When MgHf$_{5}$Ir$_{6}$ (Immm, no. 71) is calculated with r2SCAN meta-GGA, the states at the Fermi level is 0.49 per eV per atom.

We ran r2SCAN+rVV10 on RbCoCrTe$_{3}$ (P2$_{1}$/m, no. 11) and found that its spin polarisation of current is -53 %.

When Ge migration by the interstitial mechanism in WS2 (P63/mmc) (bulk 2H, charge 0) is calculated with HSE06 hybrid DFT (remark: r2SCAN's barrier changed by -0.12 eV from the smaller supercell to the larger, so it may not be converged in the cell's size), the migration barrier (within the (0 0 1) plane) is 0.60 eV.

When BaPbSiS$_{4}$ (P2$_{1}$/m, no. 11) is calculated with r2SCAN meta-GGA, the r2SCAN gap without the coupling is 2.96 eV.

When La$_{2}$ScMg$_{3}$ (P4/mmm, no. 123) is calculated with r2SCAN meta-GGA, the resistivity times mean free path along worst axis is 33.1 ×10⁻¹⁶ Ω m².

We ran r2SCAN+rVV10 on SnCd4Se4Te (R3m) (on the lattice of SnGe4Se4Te) and found that its lowest optical phonon at the zone centre (negative if imaginary) is 34.62 cm⁻¹.

When HfNbZn$_{2}$ (Fm$\bar{3}$m, no. 225) is calculated with PET-OMAD-S (machine-learned potential), the lowest optical phonon at the zone centre (negative if imaginary) is 159.8 cm⁻¹.

We ran r2SCAN meta-GGA on Ba$_{6}$ZrO$_{8}$ (Fm$\bar{3}$m, no. 225) and found that its energy above hull is 57 meV/atom, its cohesive energy is 5.70 eV/atom and its density is 5.54 g/cm³.

We ran r2SCAN meta-GGA on Ca$_{2}$Co$_{2}$RhIr$_{2}$B$_{4}$ (Fmmm, no. 69) and found that its plasma frequency is 3.11 eV, its rms Fermi velocity is 3.35 ×10⁵ m/s, its resistivity times mean free path is 18.5 ×10⁻¹⁶ Ω m², its lowest plasma frequency is 2.94 eV, its highest plasma frequency is 3.26 eV and its resistivity times mean free path along best axis is 16.3 ×10⁻¹⁶ Ω m².

When GeP$_{7}$ (P2$_{1}$/c, no. 14) is calculated with r2SCAN meta-GGA, the mean Bader charge (Ge) is 0.57 e and the mean Bader charge (P) is -0.08 e.

When ordered Cd$_{0.4}$Zn$_{0.6}$Se (I$\bar{4}$m2, no. 119) (ε$_{biax}$ = +3.6% in the (001) plane) is calculated with r2SCAN meta-GGA, the electron effective mass is 0.11 electron masses.

We ran r2SCAN+rVV10 on FeSc2TaS6 (R3) and found that its magnetic moment is 0.3 μB per atom.

When CB electrons in Ga$_{2}$Ge$_{2}$O$_{7}$ (C2/m, no. 12) is calculated with r2SCAN + SOC, the Seebeck coefficient at 300 K (doping 1e+18 per cm³) is -332 μV/K, the Seebeck coefficient at 300 K (doping 1e+19 per cm³) is -151 μV/K and the Seebeck coefficient at 300 K (doping 1e+20 per cm³) is -41 μV/K.

When interstitial O next to interstitial O in α-Al2O3 (R-3c) is calculated with HSE06 hybrid DFT, the metastable transition level above valence band (0/-1) is 4.63 eV, the metastable transition level below conduction band (0/-1) is 3.47 eV, the metastable transition level above valence band (-1/-2) is 3.49 eV, the metastable transition level below conduction band (-1/-2) is 4.61 eV, the metastable transition level above valence band (-2/-3) is 5.13 eV and the metastable transition level below conduction band (-2/-3) is 2.97 eV.

When BiNbO$_{4}$ (C2/c, no. 15) (300 K) is calculated with r2SCAN meta-GGA, the lattice thermal conductivity within one 100 nm grain (a) is 1.7 W/(m K), the lattice thermal conductivity within one 100 nm grain (b) is 1.4 W/(m K) and the lattice thermal conductivity within one 100 nm grain (c) is 1.8 W/(m K).

We ran r2SCAN meta-GGA on LaY$_{2}$Pt (Cmcm, no. 63) and found that its states at the Fermi level per eV per atom of its element (La 5d) is 0.98, its states at the Fermi level per eV per atom of its element (La 4f) is 0.094, its states at the Fermi level per eV per atom of its element (Y 4d) is 0.89 and its states at the Fermi level per eV per atom of its element (Pt 5d) is 0.13.

We ran r2SCAN+U on Ca$_{2}$TaWO$_{6}$ (P2$_{1}$/c, no. 14) and found that its mean Bader basin volume (Ca) is 11.5 Å³, its mean Bader basin volume (Ta) is 8.9 Å³, its mean Bader basin volume (W) is 12.9 Å³ and its mean Bader basin volume (O) is 13.0 Å³.

When Hf$_{4}$ZnGeC$_{2}$ (P$\bar{6}$m2, no. 187) is calculated with HSE06 hybrid DFT (remark: doubtful: the average over energy may be far from the value at the Fermi level itself, and can even change the other way), the density of states within about 0.2 eV of the Fermi level is 0.299 states/eV per atom.

We ran GGA-PBEsol on YSc$_{2}$InN$_{4}$ (P4/mmm, no. 123) and found that its shear modulus (Hill average) is 129.7 GPa, its Young's modulus (Hill average) is 316.4 GPa, its elastic constant C11 is 353.0 GPa, its elastic constant C12 is 105.5 GPa and its elastic constant C13 is 107.3 GPa.

When Ca3Rh4P4 (Immm) is calculated with r2SCAN meta-GGA, the width of hyperbolic range is 0.00 eV and the mean interband ε2 from 800 to 2500 nm is 34.

We ran r2SCAN meta-GGA on Fe2CoSnC (Cmmm) and found that its elastic constant (C11) is 321 GPa, its elastic constant (C12) is 137 GPa, its elastic constant (C13) is 99.0 GPa, its elastic constant (C22) is 234 GPa, its elastic constant (C23) is 108 GPa and its elastic constant (C33) is 322 GPa.

We ran HSE06 hybrid DFT on a random solid solution of LaRh$_{0.25}$Lu$_{0.75}$O$_{3}$ (Pnma, no. 62) and found that its calculated band gap is 3.3 eV.

When CaMn$_{2}$O$_{4}$ (Fddd, no. 70) is calculated with r2SCAN+U shifted to the HSE06 gap, the refractive index at 589 nm (along a) is 2.15, the refractive index at 589 nm (along b) is 2.24 and the refractive index at 589 nm (along c) is 1.88. Measurements on CaMn2O4 (marokite, Pbcm) find a refractive index of 2.07 (at 589 nm, least principal value) and a refractive index of 2.42 (at 589 nm, middle principal value, approximate).

When Ge$_{2}$MgSSe$_{2}$ (P$\bar{3}$m1, no. 164) is calculated with PET-MAD-S 1.6 (machine-learned potential), the volume is 21 Å³ per atom.

When F on O's site in CaB5O8(OH)·H2O (P21/c) (site 4e at 0.21 0.07 0.07) is calculated with HSE06 hybrid DFT, the transition level above valence band (+1/-1) is 3.94 eV and the transition level below conduction band (+1/-1) is 3.39 eV.

We ran r2SCAN meta-GGA on LiGa$_{2}$ (Cmmm, no. 65) and found that its formation energy is -0.2 eV per atom.

When a chalcopyrite CuInTe$_{2}$(001)/cubic AlSb(100) junction, fit 2 is calculated with r2SCAN+rVV10 with dielectric-dependent hybrid r2SCAN band edges (remark: not checked against measurements), the valence offset (film less substrate) is 0.50 eV and the conduction offset (film less substrate) is -0.40 eV.

We ran MS0 on ordered Sn$_{0.5}$Ge$_{0.5}$ (P$\bar{6}$m2, no. 187) and found that its calculated band gap is 0.0 eV.

We ran DFT-LDA on TiWMn (I4mm) and found that its density of states within about 0.4 eV of the Fermi level is 0.519 states/eV per atom.

We ran GGA-PBEsol on FrCsAgInCl$_{6}$ (F$\bar{4}$3m, no. 216) and found that its transverse speed of sound in a polycrystal is 1.603 km/s and its elastic Debye temperature is 175.9 K.

When KPu(PO4)2 (C2/m) is calculated with r2SCAN shifted to the HSE06 gap, the refractive index at 589 nm (at 45° from a) is 1.98, the refractive index at 589 nm (at 50° from a) is 2.04 and the refractive index at 589 nm (at 33° from b) is 2.19.

We ran optB86b-vdW on the (100) NbWGe$_{4}$ surface (C2/m, no. 12) (12.5 Å thick) (remark: doubtful: it includes the strain energy of another functional's geometry) and found that its surface energy is 1.6 J/m².